Simulation summary

CoGa3 (P42/mnm) by r2SCAN → ratio of the second-greatest to the greatest of the three principal plasma energies 0.95, share of sunlight that a flat surface absorbs 51 %, transmittance of daylight through a film 200 nm thick 0.00 %, plasmonic quality −ε1/ε2 at 555 nm 0.00, reflectance at 555 nm 50 %, contrast of the reflectance between polarisations at 555 nm 5 points
VTaC (No. 156) by r2SCAN → ratio of the second-greatest to the greatest of the three principal plasma energies 0.92, share of sunlight that a flat surface absorbs 44 %, transmittance of daylight through a film 200 nm thick 0.00 %, plasmonic quality −ε1/ε2 at 555 nm 0.00, reflectance at 555 nm 51 %, contrast of the reflectance between polarisations at 555 nm 4 points
In3Pd5 (No. 55) by r2SCAN → ratio of the second-greatest to the greatest of the three principal plasma energies 0.93, share of sunlight that a flat surface absorbs 34 %, transmittance of daylight through a film 10 nm thick 32 %, plasmonic quality −ε1/ε2 at 633 nm 0.63, reflectance at 633 nm 65 %, contrast of the reflectance between polarisations at 633 nm 8 points
W4Hf9As (No. 194) by r2SCAN → ratio of the second-greatest to the greatest of the three principal plasma energies 0.73, share of sunlight that a flat surface absorbs 44 %, transmittance of daylight through a film 200 nm thick 0.00 %, plasmonic quality −ε1/ε2 at 555 nm 0.00, reflectance at 555 nm 53 %, contrast of the reflectance between polarisations at 555 nm 0 points
In3La4 (No. 139) by r2SCAN → ratio of the second-greatest to the greatest of the three principal plasma energies 1, share of sunlight that a flat surface absorbs 39 %, transmittance of daylight through a film 10 nm thick 23 %, plasmonic quality −ε1/ε2 at 350 nm 0.58, reflectance at 350 nm 54 %, contrast of the reflectance between polarisations at 350 nm 3 points
Hf2Ti3C4 (C2/m) by r2SCAN → ratio of the second-greatest to the greatest of the three principal plasma energies 0.91, share of sunlight that a flat surface absorbs 52 %, transmittance of daylight through a film 10 nm thick 30 %, plasmonic quality −ε1/ε2 at 633 nm 0.00, reflectance at 633 nm 46 %, contrast of the reflectance between polarisations at 633 nm 3 points
CoTh5Sb3 (No. 193) by r2SCAN+rVV10 → ratio of the second-greatest to the greatest of the three principal plasma energies 0.51, share of sunlight that a flat surface absorbs 44 %, transmittance of daylight through a film 200 nm thick 0.00 %, plasmonic quality −ε1/ε2 at 555 nm 0.00, reflectance at 555 nm 50 %, contrast of the reflectance between polarisations at 555 nm 6 points
Ga3Ba12O4 (No. 204) by r2SCAN+rVV10 → ratio of the second-greatest to the greatest of the three principal plasma energies 1, share of sunlight that a flat surface absorbs 53 %, transmittance of daylight through a film 10 nm thick 45 %, plasmonic quality −ε1/ε2 at 633 nm 0.00, reflectance at 633 nm 39 %, contrast of the reflectance between polarisations at 633 nm 0 points